Simulation summary

Crystal; Symmetry; Theory; Result
monoclinic Pt3TeS3Se2; #8; HSE06+D3(BJ); unit-cell volume (Z = 2) 331.2 Å³
orthorhombic HfBi; #59; r2SCAN+rVV10; "unit-cell volume (4 atoms) 107.4 Å³; volume per atom 26.86 Å³"
tetragonal Sr4Pd6Zn2Al7Ga; #121; HSE06; "unit-cell volume 815.6 Å³; number of formula units Z 2"
orthorhombic Ba2SiO4; Pnma; B3LYP; unit-cell volume (Z = 4) 465.4 Å³
KIn2CSb; P4mm; PBEsol; unit-cell volume (Z = 1) 136.4 Å³
rhombohedral NiZnSe2; #166; r²SCAN; unit-cell volume (hexagonal axes, Z = 3) 203.2 Å³
rhombohedral InGa5ScP7; #160; HSE06; unit-cell volume (hexagonal axes, Z = 3) 920.3 Å³
orthorhombic ZrRu2Nb2N5; #44; PBE; "unit-cell volume (Z = 2) 212.5 Å³; volume per atom 10.63 Å³"
Ba3Si6O12N2; P-3; r²SCAN; unit-cell volume (23 atoms) 317.6 Å³
tetragonal Na2NiNpO6; #139; r2SCAN+U; "unit-cell volume (20 atoms) 243.4 Å³; volume per atom 12.17 Å³"
cubic PdC2; #205; PBEsol; "unit-cell volume (12 atoms) 119.4 Å³; volume per atom 9.949 Å³"
rhombohedral CaZn2WO6; #146; MACE-MPA-0+D3(BJ) (machine-learned potential); "unit-cell volume (hexagonal axes) 365.8 Å³; number of formula units Z 3"
rock-salt AlAs; #225; PBE; "unit-cell volume (8 atoms) 149.2 Å³; volume per atom 18.65 Å³"
cubic HfRuNiAl; #216; PET-OMat-S (machine-learned potential); "unit-cell volume 236.8 Å³; number of formula units Z 4"
trigonal Cd3Sb2; #164; PET-MAD-S 1.6 (machine-learned potential); "unit-cell volume 136.9 Å³; number of atoms in the cell 5"
tetragonal Cu2MnZrF8; #82; PBE+U; "unit-cell volume (24 atoms) 302.2 Å³; volume per atom 12.59 Å³"
Ta5Pt3; Cmmm; PBEsol; "unit-cell volume (Z = 2) 263.3 Å³; volume per atom 16.46 Å³"
orthorhombic Hf4ZrCN4; #44; rev-vdW-DF2; unit-cell volume (Z = 2) 236.3 Å³
orthorhombic BaB2O4; #19; r²SCAN; "unit-cell volume (Z = 4) 384.2 Å³; volume per atom 13.72 Å³"
tetragonal Ga2Al2B3As7; #119; PET-OMat-S (machine-learned potential); "unit-cell volume 537.9 Å³; number of atoms in the cell 28"
monoclinic Co2ZnGa2; #12; r²SCAN; "unit-cell volume (10 atoms) 137.9 Å³; volume per atom 13.79 Å³"
monoclinic Na2CeThSe4; #10; r2SCAN+rVV10; unit-cell volume (Z = 1) 214.5 Å³
tetragonal NaCdPO4; #82; optB88-vdW; "unit-cell volume (14 atoms) 218.3 Å³; volume per atom 15.59 Å³"
monoclinic Sn7GeAs8Se8; #3; LDA; "unit-cell volume 641.0 Å³; number of formula units Z 1"
monoclinic MgCd2HgSeTe3; #8; PBEsol; "unit-cell volume 519.6 Å³; number of formula units Z 2; volume per atom 32.47 Å³"
CoAl; P213; r²SCAN; unit-cell volume (8 atoms) 94.56 Å³
EuVSiO5; P-1; r2SCAN+U; "unit-cell volume 187.5 Å³; number of formula units Z 2; volume per atom 11.72 Å³"
monoclinic Y6Al5InO18; #8; PBEsol; "unit-cell volume 715.7 Å³; number of atoms in the cell 60"
trigonal GaAl2P2As; #156; r²SCAN; "unit-cell volume 254.5 Å³; number of atoms in the cell 12"
tetragonal TiMoAl6; #123; r²SCAN; unit-cell volume (8 atoms) 121.1 Å³
hexagonal Ba3Ca2Bi3; #193; r2SCAN+rVV10; "unit-cell volume 622.1 Å³; number of formula units Z 2"
Ra2LaCu2CoO7; Pmmm; r2SCAN+U; unit-cell volume (Z = 1) 188.8 Å³